{"formula": "Bi3Ru3O11", "sg": "Pn-3", "xc": "DFT (r2SCAN)", "remark": "the magnetic order is undecided", "total magnetic moment per formula unit [μB]": 0.64}
{"formula": "BiIn2Sr5", "sg": "#140", "xc": "DFT (r2SCAN)", "total magnetic moment per formula unit [μB]": 2.22}
{"formula": "AlFeNb6", "sg": "#200", "xc": "r²SCAN+rVV10", "total magnetic moment per formula unit [μB]": 0.00}
{"formula": "Rb3Y2As3O12", "sg": "#15", "xc": "DFT (r2SCAN)", "total magnetic moment per formula unit [μB]": 0.00}
{"formula": "Cu2O", "sg": "Pn-3m", "xc": "DFT (r2SCAN)", "total magnetic moment per formula unit [μB]": 0.00}
{"formula": "FeRbAs3O9", "sg": "#188", "xc": "DFT (r2SCAN)", "total magnetic moment per formula unit [μB]": 0.00}
{"formula": "L12 GaNi3", "xc": "DFT (r2SCAN)", "total magnetic moment per formula unit [μB]": 1.0}
{"formula": "Ti2Cu3Al", "sg": "P63/mmc", "xc": "r²SCAN+D3(BJ)", "total magnetic moment per formula unit [μB]": 3.04}
{"formula": "PbIr", "sg": "#194", "xc": "DFT (r2SCAN)", "total magnetic moment per formula unit [μB]": 0.00}
{"formula": "SnBi2Se4", "sg": "#166", "xc": "vdW-DF3-opt2", "total magnetic moment per formula unit [μB]": 0.00}
{"formula": "TiMg2O3", "sg": "#166", "xc": "DFT (r2SCAN)", "total magnetic moment per formula unit [μB]": 0.00}
{"formula": "PuBaNaCl6", "sg": "#163", "xc": "r²SCAN+rVV10", "total magnetic moment per formula unit [μB]": 5.00}
{"formula": "Al2Hf12Ge26O84As2", "sg": "#1", "xc": "DFT (r2SCAN)", "total magnetic moment per formula unit [μB]": 0.00}
{"formula": "Ba3ScCO3F7", "sg": "#63", "xc": "hybrid DFT (HSE06)", "total magnetic moment per formula unit [μB]": 0.00}
{"formula": "TiRhMnSe4", "sg": "#8", "xc": "DFT (r2SCAN)", "total magnetic moment per formula unit [μB]": 4.08}
{"formula": "Co3Ta3B2P", "sg": "#189", "xc": "DFT (r2SCAN)", "total magnetic moment per formula unit [μB]": 1.85}